Computed values

Na2Ge2Se5 (P21/c) by DFT (PBEsol) (remark: doubtful) → harmonic average of the effective mass of holes over crystal directions 2.756 mₑ
Be4SeO3 (P-43m, No. 215) by DFT-LDA (remark: doubtful) → harmonic average of the effective mass of holes over crystal directions 0.740 mₑ
YMgAsO (P4/nmm, No. 129) by r2SCAN meta-GGA → harmonic average of the effective mass of holes over crystal directions 0.485 mₑ, Hill shear modulus 32.59 GPa, VRH Young's modulus 85.49 GPa, single-crystal elastic constant C11 167.3 GPa, single-crystal elastic constant C12 37.94 GPa
NaAg2AlCl6 (R3) by r2SCAN+SOC → harmonic average of the effective mass of holes over crystal directions 2.944 mₑ
CsTl2NbTe4 (I-42m) by AM05 → harmonic average of the effective mass of holes over crystal directions 0.504 mₑ
MgZn3Te4 (P-4m2) by DFT-LDA → harmonic average of the effective mass of holes over crystal directions 0.233 mₑ
Mg3Hg2Se5 (R3m, No. 160) by DFT (PBEsol) → harmonic average of the effective mass of holes over crystal directions 0.147 mₑ
PbMgLa2O5 (Immm, No. 71), with the lattice vectors of BaMgLa2O5 by r2SCAN meta-GGA → harmonic average of the effective mass of holes over crystal directions 0.969 mₑ
Pb3CdS4 (C2/m) by DFT-LDA → harmonic average of the effective mass of holes over crystal directions 0.240 mₑ, Hill shear modulus 30.11 GPa, VRH Young's modulus 78.82 GPa, ν_VRH 0.309, longitudinal sound velocity vl (polycrystalline) 3.764 km/s
LaAlSeS (Pm, No. 6) by r2SCAN meta-GGA → harmonic average of the effective mass of holes over crystal directions 0.625 mₑ, highest zone-center phonon frequency of the computed cell 401.6 cm^-1
Li5PO (P4/mmm, No. 123) by MS2 → harmonic average of the effective mass of holes over crystal directions 0.412 mₑ
CsMg4P3 (P4/mmm, No. 123) by TASK → harmonic average of the effective mass of holes over crystal directions 1.347 mₑ
C3H3IO2 (Cmce), at 2 GPa by rVV10 → harmonic average of the effective mass of holes over crystal directions 2.151 mₑ
Cd2Hg2SSe3 (Pm, No. 6) by HSE06 hybrid DFT → harmonic average of the effective mass of holes over crystal directions 0.203 mₑ, enthalpy of mixing ΔH_mix from the Pm end members Cd4SSe3 and Hg4SSe3 1.051 meV per atom
CsKPdI2Cl2 (P2/m, No. 10) by r2SCAN meta-GGA → harmonic average of the effective mass of holes over crystal directions 1.473 mₑ, highest zone-center phonon frequency of the computed cell 308.7 cm^-1
Mg2GeSiN4 (I-4, No. 82) by HSE06 hybrid DFT (remark: doubtful) → harmonic average of the effective mass of holes over crystal directions 1.352 mₑ
In3Ga2AlSb6 (P-4m2, No. 115) by r2SCAN meta-GGA → harmonic average of the effective mass of holes over crystal directions 0.057 mₑ
wakefieldite (yttrium orthovanadate), +1% (100) biaxial strain by r2SCAN meta-GGA → harmonic average of the effective mass of holes over crystal directions 4.174 mₑ, strain energy per atom 2.454 meV per atom, mean in-plane stress σ∥ (positive = tensile) 3.170 GPa
Li2RbPSe2S2 (Fmm2) by TASK → harmonic average of the effective mass of holes over crystal directions 1.612 mₑ
Ca2Al2Se3Te2 (P-3m1) by rev-vdW-DF2 → harmonic average of the effective mass of holes over crystal directions 0.569 mₑ
C11H12FIN4O3 (P1), at 1 GPa by rVV10 → harmonic average of the effective mass of holes over crystal directions 2.062 mₑ
HfZrCl4Br4 (P2) by r2SCAN meta-GGA (remark: doubtful) → harmonic average of the effective mass of holes over crystal directions 2.630 mₑ
C2H3InClN (P21/m), at 0.5 GPa by TPSS → harmonic average of the effective mass of holes over crystal directions 0.140 mₑ
CaY4Se7 (Cm) by DFT (PBEsol) → harmonic average of the effective mass of holes over crystal directions 0.518 mₑ, Hill shear modulus 30.54 GPa, VRH Young's modulus 79.03 GPa, ν_VRH 0.294, longitudinal sound velocity vl (polycrystalline) 4.494 km/s